Q: What does r2SCAN meta-GGA give for Ca2Ni3 [#64]?
A: The stiffness coefficient c44 is 34.9 GPa, the stiffness coefficient c55 is 52.0 GPa and the stiffness coefficient c66 is 27.1 GPa.

Q: What does HSE06 hybrid DFT give for NiPdTeO6 [P42nm]?
A: The position of the strongest IR peak (HSE06) is 554 1/cm, the band strength A of the most intense infrared absorption with the HSE06 hybrid functional is 2288 km/mol per formula unit, the ΣI_IR/V (all modes, HSE06) is 77.69 km/mol per Å³, the HSE06 intensity of the strongest IR band as a share of the total IR intensity is 31 % and the maximum phonon frequency ω_max at Γ (HSE06, no NAC) is 788 1/cm.

Q: What does rVV10 give for an isolated sheet of Cr3CoTe8 [#12] (2 layers)?
A: The energy of cleavage is 0.61 J m-2.

Task: estimate the optB88-vdW result for an isolated sheet of TaSSe (remark: doubtful).
Answer: workfunction 6.00 eV

Q: What does r2SCAN meta-GGA give for TiCoRuZn [#99]?
A: The modulus of rigidity (G) is 90.7 GPa, the Young's modulus of elasticity is 233 GPa, the negative ratio of transverse to axial strain is 0.28, the ρ is 8.58 g/cm^3, the inverse volume compressibility is 179 GPa and the universal anisotropic index is 0.14.

Task: estimate the HSE06 + SOC result for hole carriers in ordered Cd0.5Zn0.5SiP2 [#82].
Answer: maximum power factor divided by relaxation time at 300 K with a Seebeck coefficient magnitude of at least 100 μV/K 20 ×10¹⁰ W/(m K² s)

Q: What does r2SCAN meta-GGA give for AcRuCoO6 [#149]?
A: The electronic density of states near the Fermi level (within about 0.2 eV) is 0.390 states/eV per atom, the spin polarisation in the vicinity of the Fermi level is 99.99 % and the highest spin magnetic moment among all atomic sites is 1.666 μB.

Task: estimate the r2SCAN meta-GGA result for Ni9GeAs2 [#123].
Answer: interband contribution to ε2 at 3 eV 9.9 and interband contribution to ε2 at 5 eV 9.4

Q: What does PET-OMat-S+D3(BJ) (machine-learned potential) give for BiTe2Br4 [#2]?
A: The average volume per atom is 35.6 Å^3/atom.

Task: estimate the rVV10 result for MgPt3Se8 [#166].
Answer: frequency of the lowest Γ-point optical mode (negative values denote imaginary frequencies) 55.35 1/cm

Task: estimate the r2SCAN with independent particles and HSE06's gap, at 589 nm result for ZrSiO4 [#141] (gap: HSE06, wavelength: 589, thickness: 500).
Answer: real part of the refractive index at 589 nm (provided the direct gap exceeds the photon energy) 1.91 and birefringence at 589 nm (if below the direct band gap) 0.059

Q: What does r2SCAN + SOC give for Rh2MoO6 [#136] (remark: The undoped crystal's own electrons and holes change the coefficient by 10 μV/K or more up to 10²¹ per cm³ at 300 K, up to 10²¹ at 600 K and up to 10²¹ at 900 K, and the second set's often at heavier doping and lower temperature too. Those values, of which some even have their sign reversed, hang on the overlap, and on giving electrons and holes the same relaxation time. r2SCAN can close a real gap. HSE06 gives these bands a gap of 0.63 eV)?
A: The undoped a-axis Seebeck coefficient at 300 K is 10 μV/K, the undoped a-axis Seebeck coefficient at 600 K is -44 μV/K, the undoped a-axis Seebeck coefficient at 900 K is -70 μV/K, the undoped c-axis Seebeck coefficient at 300 K is 58 μV/K, the undoped c-axis Seebeck coefficient at 600 K is 72 μV/K and the undoped c-axis Seebeck coefficient at 900 K is 73 μV/K.

Q: What does r2SCAN meta-GGA give for CdSO3 [#148]?
A: The average Bader volume per Cd atom is 14.8 Å^3, the average Bader volume per S atom is 13.6 Å^3 and the average Bader volume per O atom is 14.3 Å^3.

Q: What does HSE06 hybrid DFT give for Ti2Co3NiAl10 [#38] (-1.6% uniaxial strain along [010])?
A: The average volume per atom is 13.3 Å^3/atom.

Task: estimate the GGA-PBEsol result for a Nb(Ti) center in ScTiIrCo [#216] (1 in 8).
Answer: substitution energy 0.95 eV

Task: estimate the GGA-PBEsol result for HgScAu2Si2 [#187] (+4.5% biaxial strain in the (0001) plane, other dimensions held).
Answer: frequency of the lowest Γ-point optical mode (negative values denote imaginary frequencies) 37.05 1/cm